Calculated properties

According to DFT (r2SCAN), SrZnGa3 in I-4m2 has a distance between nearest gallium atoms of 2.54 Å, a first-neighbor distance r(Zn–Ga) of 2.61 Å and a first-neighbor distance r(Sr–Ga) of 3.31 Å. According to DFT (r2SCAN), monoclinic RhPtZn4 intermetallic in C2/m has an absorption cross section per particle volume (C_abs/V) for a small sphere immersed in water, 400 to 700 nm of 20 μm²/μm³ and an absorption cross section per particle volume (C_abs/V) for a small sphere immersed in water, 700 to 1350 nm of 5.6 μm²/μm³. According to r²SCAN+rVV10 shifted to the HSE06 gap, orthorhombic francium platinum sulfide Fr2PtS2 in Immm has a theoretical optical absorption onset relative to Eg of 0.46 eV, a direct-transition absorption onset at α = 10 × 10⁴ cm⁻¹ of 3.52 eV, an α_direct at λ = 589 nm of 0.00 per μm and an ideal PCE at 0.5 μm absorber thickness (direct transitions only) of 6.6 %. According to DFT (r2SCAN), the Cd-Ge pair (Cd_Ga–Ge_Ga) in gallium nitride GaN has an E_rel (lowest found at r = 4.5 Å, q = 0, zero at the nearest pair) of 0.20 eV. According to r²SCAN+rVV10, the (110) face of monoclinic Ga1 N5 O14 in C2 (remark: may be polar) has a γ_surf of 0.24 J/m2. At the hybrid DFT (HSE06) level, monoclinic Cs2 K2 P1 Sb3 Zn4 in Cm (uniaxial strain ∥ [001]: +2.4%, transverse dimensions constant) shows a theoretical band gap of 0.62 eV. At the DFT (r2SCAN) level, cubic titanium rhodium germanide Ti4Rh7Ge6 in Im-3m shows a V/N of 14.9 Å³ per atom. According to r²SCAN+rVV10 shifted to the HSE06 gap, orthorhombic francium thallium arsenide Fr2TlAs in Amm2 has a theoretical optical absorption onset relative to Eg of 0.02 eV, a direct-transition absorption onset at α = 10 × 10⁴ cm⁻¹ of 1.33 eV, an α_direct at λ = 589 nm of 25 per μm and an ideal PCE at 0.5 μm absorber thickness (direct transitions only) of 14.2 %. According to DFT (r2SCAN), orthorhombic strontium calcium oxide Sr3CaO4 in Cmmm (temperature: 300 K) has a lattice thermal conductivity κL in the a direction of 7.0 W m-1 K-1, a lattice thermal conductivity along the b axis of 6.3 W m-1 K-1 and a κL along c of 7.4 W m-1 K-1. At the DFT (r2SCAN) level, tetragonal HfTi2Ag intermetallic in P4/mmm shows an Im ε_inter at ħω = 0.5 eV of 81, an Im ε_inter at ħω = 0.75 eV of 47, an Im ε_inter at ħω = 1 eV of 36, an Im ε_inter at ħω = 1.25 eV of 36, an Im ε_inter at ħω = 1.5 eV of 40 and an Im ε_inter at ħω = 2 eV of 24. According to DFT-PBEsol, Cd2HgS2Se in P1 (remark: without LO-TO splitting) has a highest optical phonon frequency at Γ of 317 cm^-1. At the DFT (r2SCAN) level, tetragonal CaCoSn3 intermetallic in I4mm shows a V/N of 23.4 Å³ per atom. At the DFT-PBEsol level, tetragonal Al6MoWCo4 intermetallic in I4/mmm (same cell size and shape as Ti6MoWCo4) shows a density of states within about 0.4 eV of the Fermi energy of 0.740 states/eV per atom, a degree of spin polarisation around EF of 4.66 % and a maximum site-projected spin moment of 0.418 μB. According to HISS, orthorhombic V4Pd intermetallic in Fmmm (external pressure of 12 GPa) has a density of states within about 0.2 eV of the Fermi energy of 0.620 states/eV per atom. At the DFT (r2SCAN) level, orthorhombic cobalt scandium iridium oxide CoSc2IrO8 in Cmmm shows a T_Curie of 116 K, a magnetic transition temperature (MFA) of 141 K, a Curie-Weiss temperature θCW of 141 K and a magnon bandwidth W of 55 meV. At the DFT (r2SCAN) level, orthorhombic Ba3Ag8Zn3 intermetallic in Immm shows a plasma energy of 3.53 eV, a Fermi-surface rms average of vF of 5.57 ×10⁵ m/s, a product of resistivity and mean free path of 23.4 ×10⁻¹⁶ Ω m², an ωp,min of 2.94 eV, a plasma frequency along the direction where it is highest of 4.32 eV and a product of bulk resistivity and mean free path (ρ0λ) along the optimal axis of 15.8 ×10⁻¹⁶ Ω m². According to r²SCAN+rVV10, rhombohedral rubidium scandium telluride RbScTe2 in R-3m has a V/N of 33.7 Å³ per atom. According to BEEF-vdW, Al2Si in P-3m1 (remark: without LO-TO splitting) has a highest optical phonon frequency at Γ of 315 cm^-1. According to DFT (r2SCAN), monoclinic La3Al2Sn4 intermetallic in C2/m has a N(EF) with SOC of 0.49 per eV per atom. According to DFT (r2SCAN), hexagonal titanium copper selenide Ti6CuSe2 in P-62m has an average Bader volume per Ti atom of 12.6 Å^3, an average Bader volume per Cu atom of 19.9 Å^3 and an average Bader volume per Se atom of 23.1 Å^3. According to hybrid DFT (HSE06), tetragonal strontium tin chloride SrSnCl4 in I-4m2 has a theoretical direct band gap of 2.72 eV, a theoretical energy gap including spin-orbit interaction of 2.52 eV and a theoretical lowest direct bandgap including spin-orbit interaction of 2.52 eV. According to DFT-PBEsol, cubic Zr6PtZn intermetallic in Pm-3 (remark: doubtful) has an electrical resistivity at 300 K of 88.4 μΩ-cm. At the DFT (r2SCAN) level, monoclinic B18 C1 Sc1 Si4 in C2/m (temperature: 300 K) shows a phonon frequency at which cumulative κ_lat reaches 50% of the total of 115 cm^-1 and a phonon frequency at which cumulative κ_lat reaches 90% of the total of 343 cm^-1. At the DFT-PBEsol level, a Ti dopant on a Hf site in a sheet of Hf1 S2 Te2 Zr1 (site fraction 1/6) shows a work function Φ of 5.04 eV.